{"formula": "Cs2LaYSe4", "sg": "P-3m1", "xc": "r²SCAN+rVV10", "electron density-of-states effective mass [m_0]": 1.3, "electron effective density of states (Nc) at 300 K [per cm³]": 3.8e+19, "gap to the next-higher conduction band [eV]": 0.26, "effective hole mass [m_0]": 1.2, "hole DOS effective mass [m_0]": 2.6, "effective DOS Nv (T = 300 K) [per cm³]": 1.1e+20}
{"formula": "MoCrC2", "sg": "P-6m2", "case": "(11-20) surface, spin-paired calculation", "xc": "r²SCAN", "workfunction [eV]": 4.26}
{"formula": "monteponite (CdO)", "case": "uniaxial [001] strain of -0.8%", "xc": "HSE06", "softest optical mode frequency at q = 0 (negative if unstable) [cm^-1]": 239.6}
{"formula": "TiTaSn4", "sg": "I4/mcm", "xc": "r²SCAN", "average interband contribution to Im(ε) in the 800–2500 nm range": 37}
{"formula": "Pd7Au", "sg": "Fm-3m", "xc": "r²SCAN", "compression modulus [GPa]": 179}
{"formula": "Bi3Se2S2", "sg": "C2/m", "xc": "r²SCAN+rVV10", "cell volume per atom [Å3/atom]": 29.4}
{"formula": "Fe31Si12", "sg": "P321", "xc": "r²SCAN", "occupation n_3d per Fe atom": 6.8, "DOS-weighted average of E − EF over occupied Fe 3d states [eV]": -2.77, "occupation n_3p per Si atom": 3.3, "DOS-weighted average of E − EF over occupied Si 3p states [eV]": -4.57}
{"formula": "LiLaNi", "sg": "Cmcm", "xc": "r²SCAN", "compression modulus [GPa]": 30}
{"formula": "NbAsS", "sg": "Immm", "xc": "HISS", "remark": "doubtful: it relaxed to a cell whose proportions differ from the given one's by over 8%", "cell volume per atom [Å3/atom]": 17.3}
{"formula": "Zr6Rh5Cu", "sg": "Immm", "xc": "r²SCAN", "average volume of zirconium atoms by Bader partitioning [Å³]": 13.8, "average volume of rhodium atoms by Bader partitioning [Å³]": 22.3, "average volume of copper atoms by Bader partitioning [Å³]": 17.1}
{"formula": "Ti4Mn3Co", "sg": "Pmmm", "xc": "r²SCAN", "unscreened plasma frequency [eV]": 4.59, "r.m.s. Fermi speed [×10⁵ m/s]": 3.76, "product of resistivity and mean free path [×10⁻¹⁶ Ω m²]": 9.42, "minimum unscreened plasma frequency [eV]": 4.07, "max. plasma freq. [eV]": 4.85, "product of bulk resistivity and mean free path (ρ0λ) along the optimal axis [×10⁻¹⁶ Ω m²]": 7.90}
{"formula": "CrVO4", "sg": "P21", "experimental value": "CrVO4 (CrVO4-type, Cmcm): bulk modulus = 63 GPa", "xc": "r²SCAN+U", "modulus of elasticity in shear [GPa]": 92.0, "modulus of elasticity [GPa]": 235, "Poisson's ratio": 0.28, "mass density [g/cc]": 4.64, "modulus of hydrostatic compression [GPa]": 174, "AU": 1.4}
{"formula": "Ta4FeRu3", "sg": "I4/mmm", "xc": "r²SCAN", "average interband contribution to Im(ε) in the 800–2500 nm range": 37}
{"formula": "Y6UO12", "sg": "R-3", "case": "absolute temperature 600 K", "xc": "r²SCAN", "phonon thermal conductivity along the a axis [W/m-K]": 2.5, "κL,b [W/m-K]": 2.5, "c-axis phonon thermal conductivity kph [W/m-K]": 3.0}
{"formula": "ordered W0.5Mo0.5Te0.5SeS0.5", "sg": "P3m1", "xc": "r²SCAN+rVV10", "cell volume per atom [Å3/atom]": 21.1}
{"formula": "skutterudite Sn3Ir2S3", "sg": "R-3", "xc": "G₀W₀@r²SCAN (with r²SCAN's spin-orbit coupling added)", "calculated direct bandgap Eg,dir (G0W0 with SOC) [eV]": 1.41, "calculated direct QP gap minus fundamental QP gap (G_0W_0, SOC included) [eV]": 0.09}
{"formula": "NiPtBe2", "sg": "Fm-3m", "case": "(110) surface, spin-paired calculation", "xc": "r²SCAN", "surface formation energy [J m-2]": 2.11}
{"formula": "pyrophyllite dehydroxylate (Al2Si4O11)", "case": "electrons as charge carriers", "xc": "HSE06 with spin–orbit coupling", "thermoelectric power at 900 K and a carrier density of 1e+18 cm⁻³ [μV K⁻¹]": -548, "thermoelectric power at 900 K and a carrier density of 1e+19 cm⁻³ [μV K⁻¹]": -352, "thermoelectric power at 900 K and a carrier density of 1e+20 cm⁻³ [μV K⁻¹]": -168}
{"formula": "Ni9GaAs2", "sg": "P4/mmm", "xc": "r²SCAN", "average volume of nickel atoms by Bader partitioning [Å³]": 10.5, "average volume of gallium atoms by Bader partitioning [Å³]": 11.1, "average volume of arsenic atoms by Bader partitioning [Å³]": 13.8}
{"formula": "Ru3Pd/hafnium oxide interface", "xc": "r²SCAN with HSE06 band edges", "remark": "a learned potential made the glass; doubtful", "p-type SBH [eV]": 3.474}
{"formula": "Pd2Pt6In", "sg": "P4_2/mnm", "xc": "r²SCAN", "real part of the dielectric function at 633 nm": -16, "imaginary dielectric function ε2(633 nm)": 20}
{"formula": "Cs2W3O9(TeO3)", "sg": "P6_3", "xc": "r²SCAN with spin–orbit coupling", "hole-band spin splitting [meV]": 21, "linear spin-splitting coefficient for holes [eV Å]": 0.09, "spin splitting ΔCB [meV]": 7, "conduction band spin splitting parameter αc [eV Å]": 0.18}
{"formula": "WMn2Pt9", "sg": "P4/mmm", "xc": "r²SCAN", "electronic density of states at the Fermi level N(EF) [per eV per atom]": 0.54}
{"formula": "InAl2As3", "sg": "Cc", "xc": "r²SCAN+rVV10 and r²SCAN", "most intense Raman peak [cm^-1]": 182, "% of total integrated Raman intensity in the dominant peak": 26, "differential Raman cross section per unit volume of the strongest line [×10⁻⁹ per cm per sr]": 710, "total Raman scattering efficiency S [×10⁻⁹ per cm per sr]": 2800, "orientationally averaged clamped-ion permittivity": 9.20}